Calculated properties

formula & space group & theory & result \\
\hline
NaSr$_3$Br$_7$ & Cmcm & r2SCAN+rVV10 & average atomic basin volume of sodium from Bader analysis 9.8 Å³; average atomic basin volume of strontium from Bader analysis 20.0 Å³; average atomic basin volume of bromine from Bader analysis 41.3 Å³ \\
AmS$_2$O$_9$ & P$\bar{1}$ & DFT (r2SCAN) & average atomic basin volume of americium from Bader analysis 14.3 Å³; average atomic basin volume of sulfur from Bader analysis 3.8 Å³; average atomic basin volume of oxygen from Bader analysis 15.8 Å³ \\
RhPd4Pt3 & Pmm2 & DFT (r2SCAN) & average atomic basin volume of rhodium from Bader analysis 14.0 Å³; average atomic basin volume of palladium from Bader analysis 14.1 Å³; average atomic basin volume of platinum from Bader analysis 16.4 Å³ \\
Sr$_3$Hf$_2$ZrAs$_6$ & C2/m & DFT (r2SCAN) & average atomic basin volume of strontium from Bader analysis 19.0 Å³; average atomic basin volume of hafnium from Bader analysis 14.7 Å³; average atomic basin volume of zirconium from Bader analysis 14.8 Å³; average atomic basin volume of arsenic from Bader analysis 32.7 Å³ \\
Rb3PaF8 & I4/mmm & DFT (r2SCAN) & average atomic basin volume of rubidium from Bader analysis 25.4 Å³; average atomic basin volume of protactinium from Bader analysis 14.9 Å³; average atomic basin volume of fluorine from Bader analysis 15.9 Å³ \\
NaSr$_2$IO$_6$ & P2$_1$/c & DFT (r2SCAN) & average atomic basin volume of sodium from Bader analysis 7.3 Å³; average atomic basin volume of strontium from Bader analysis 16.8 Å³; average atomic basin volume of iodine from Bader analysis 8.2 Å³; average atomic basin volume of oxygen from Bader analysis 14.5 Å³ \\
SrIrZn3 & P4/nmm & DFT (r2SCAN) & average atomic basin volume of strontium from Bader analysis 19.7 Å³; average atomic basin volume of iridium from Bader analysis 27.6 Å³; average atomic basin volume of zinc from Bader analysis 18.8 Å³ \\
NH$_4$LiBeF$_4$ & Pna2$_1$ & DFT (r2SCAN) & average atomic basin volume of lithium from Bader analysis 2.9 Å³; average atomic basin volume of beryllium from Bader analysis 1.3 Å³; average atomic basin volume of nitrogen from Bader analysis 15.3 Å³; average atomic basin volume of hydrogen from Bader analysis 2.5 Å³; average atomic basin volume of fluorine from Bader analysis 16.1 Å³ \\